Calculated properties

crystal; symmetry; case; theory; lowest optical phonon at the zone centre (negative if imaginary) [cm⁻¹]; mean linear thermal expansion coefficient at 300 K [10⁻⁶/K]; mean Grüneisen parameter at 300 K; heat capacity at constant pressure at 300 K [J/(mol K)]; entropy at 298.15 K [J/(mol K)]; lab value
orthorhombic IrV; -; -; PBEsol; 121.9; 6.809; 2.111; 47.72; 60.62; -
cubic NiPtSi; F-43m, cubic; -; r2SCAN; 209.3; 8.111; 1.864; 68.76; 86.04; -
tetragonal AlGa2BN4; P-42m, tetragonal; -; r2SCAN; 217.2; 3.523; 0.935; 122.40; 91.84; -
marcasite FeS2; Pnnm; at 2 GPa; r2SCAN; 214.1; 7.280; 1.440; 60.96; 50.61; "FeS2 (marcasite, Pnnm) at ambient pressure: heat capacity = 62.39 J/(mol K), standard entropy = 53.9 J/(mol K) (298.15 K); FeS2 (pyrite, Pa-3) at ambient pressure: linear thermal expansion coefficient = 9.25 10⁻⁶/K, Grüneisen parameter = 1.47"